First-principles data

Compound	Space group	Method	Drude plasma frequency [eV]	Square root of the mean-square Fermi velocity [×10⁵ m/s]	ρ·λ [×10⁻¹⁶ Ω m²]	Minimum unscreened plasma frequency [eV]	Plasma frequency along the direction where it is highest [eV]	Resistivity × MFP along the best axis [×10⁻¹⁶ Ω m²]
CaScAs	P4/nmm	DFT (r2SCAN)	0.87	1.56	118	0.78	1.04	109
Zr12AgZn3	P4/mmm	DFT (r2SCAN)	2.86	2.98	19.8	2.50	3.03	17.9
monoclinic Mg2Pt2Ga3	C2/m	DFT (r2SCAN)	5.54	9.05	15.7	3.86	6.91	10.7
hexagonal MoRhP	P-62m	DFT (r2SCAN)	2.09	2.48	28.7	1.98	2.29	22.5